Computed values

Q: What does r²SCAN+rVV10 give for LiAsH2 in P-421m?
A: The unit cell volume (8 atoms) is 115.8 Å³.

Q: What does DFT (PBE) give for trigonal Cs$_{4}$Fe$_{4}$O$_{7}$Cl$_{2}$ in P-3?
A: The unit cell volume is 416.5 Å³, the number of atoms in the cell is 17 and the volume per atom is 24.50 Å³.

Task: estimate the SevenNet-l3i5 (machine-learned potential) result for trigonal MgSb$_{2}$O$_{6}$ in P-31m.
Answer: unit cell volume 109.9 Å³ and number of formula units Z 1

Task: estimate the DFT (PBEsol) result for hexagonal MnFe$_{3}$ in P-6m2.
Answer: unit cell volume 39.70 Å³, number of atoms in the cell 4 and volume per atom 9.924 Å³

Q: What does TPSS give for Ca2ZnY in P4mm?
A: The cell volume V (4 atoms) is 123.8 Å³.

Task: estimate the HSE06 hybrid DFT result for orthorhombic RbO$_{2}$Cl in Cmcm.
Answer: unit cell volume 335.5 Å³ and number of atoms in the cell 16

Task: estimate the r²SCAN+rVV10 result for trigonal FeNbTe$_{2}$ in P3m1.
Answer: unit-cell volume (4 atoms) 98.04 Å³

Q: What does r²SCAN+rVV10 give for Sr4SnO6 in R-3c?
A: The conventional cell volume (hexagonal axes) is 1008 Å³ and the number of atoms in the cell is 66.